formula  symmetry  functional  result
CaLa2YIr  P4/mmm  r2SCAN  cell volume 181.0 Å³; number of atoms in the cell 5
rhombohedral Y$_2$In$_2$AlN$_5$  R$\bar{3}$m  PBEsol  cell volume (hexagonal axes, Z = 3) 372.0 Å³
rhombohedral LiZnSnSbO$_6$  R3  r2SCAN+rVV10  cell volume (hexagonal axes, 30 atoms) 321.9 Å³
tetragonal HfPt$_2$Au  I4/mmm  r2SCAN  cell volume 133.2 Å³; number of formula units Z 2
monoclinic K$_2$Ge$_2$TaNbO$_{10}$  Pc  r2SCAN  cell volume (64 atoms) 993.9 Å³
orthorhombic MnCoB$_4$  Pmm2  PBEsol  cell volume 45.60 Å³; number of formula units Z 1; volume per atom 7.600 Å³
rhombohedral Ti$_3$TaCo$_8$  R3m  PBEsol  cell volume (hexagonal axes, Z = 3) 424.8 Å³
monoclinic Pb$_7$STe$_6$  C2/m  PBEsol  cell volume 899.5 Å³; number of atoms in the cell 28
tetragonal Ti$_3$Ir$_4$Al  I4/mmm  r2SCAN  cell volume (16 atoms) 233.1 Å³
cubic Rb$_2$ScO$_6$Cl  Fm$\bar{3}$m  SCAN+rVV10  cell volume 471.5 Å³; number of formula units Z 4
Sn2S3Se  R-3m  PET-OMAD-S (machine-learned potential)  cell volume (hexagonal axes) 851.8 Å³; number of atoms in the cell 36
rhombohedral LuLaPCl  R3m  PBEsol  cell volume (hexagonal axes) 274.5 Å³; number of formula units Z 3
hexagonal Ta$_4$Nb$_4$Ge$_3$C$_6$  P$\bar{6}$m2  r2SCAN  cell volume 223.9 Å³; number of formula units Z 1
orthorhombic Sr$_2$Sc$_2$InGa  Imma  optPBE-vdW  cell volume 734.7 Å³; number of formula units Z 4; volume per atom 30.61 Å³
orthorhombic MgCdZnHgTe$_4$  Pmm2  PET-OMAD-S (machine-learned potential)  cell volume 259.9 Å³; number of atoms in the cell 8
cubic TaWMo$_2$  Fm$\bar{3}$m  r2SCAN  cell volume (16 atoms) 258.7 Å³
CdSn2I6  C2/m  r2SCAN+D3(BJ)-ATM  cell volume (18 atoms) 721.3 Å³
cubic Pb$_3$SnO  Pm$\bar{3}$m  PBEsol  cell volume (Z = 1) 124.9 Å³; volume per atom 24.98 Å³
orthorhombic MgSn$_2$Sb$_2$  Cmc2$_1$  r2SCAN+rVV10  cell volume (20 atoms) 569.4 Å³
rhombohedral Eu$_2$Ir$_3$Pt  R$\bar{3}$m  r2SCAN  cell volume (hexagonal axes, 18 atoms) 335.6 Å³
cubic Ca$_3$Ir$_4$Sn$_4$  I$\bar{4}$3m  r2SCAN  cell volume 512.8 Å³; number of formula units Z 2; volume per atom 23.31 Å³
Cr3Si-type V$_3$As  -  SevenNet-l3i5 (machine-learned potential)  cell volume (8 atoms) 106.1 Å³
Ag2CdPbS4  I-42m  LDA  cell volume (Z = 2) 382.3 Å³
rhombohedral LaFe$_6$Co$_6$B$_6$  R$\bar{3}$m  PBE  cell volume (hexagonal axes, 57 atoms) 582.5 Å³
TiVW  P4/nmm  r2SCAN  cell volume 92.16 Å³; number of formula units Z 2
rhombohedral CaTaN$_2$  R$\bar{3}$m  r2SCAN  cell volume (hexagonal axes) 144.2 Å³; number of atoms in the cell 12
tetragonal Y$_3$Cu$_2$Al  P4/mmm  PBEsol  cell volume 125.9 Å³; number of formula units Z 1
tetragonal WMoB$_2$  I$\bar{4}$m2  r2SCAN  cell volume 165.1 Å³; number of formula units Z 4
orthorhombic Na$_2$YbMgS$_3$  Pnma  r2SCAN  cell volume 597.8 Å³; number of formula units Z 4
orthorhombic Ta$_2$Pt$_2$GeSi  Pmc2$_1$  r2SCAN  cell volume 186.3 Å³; number of atoms in the cell 12; volume per atom 15.52 Å³
NpCl3  P63/m  r2SCAN+U  cell volume (Z = 2) 208.3 Å³
CaAuHg3  I4mm  PET-OMat-S (machine-learned potential)  cell volume (10 atoms) 259.5 Å³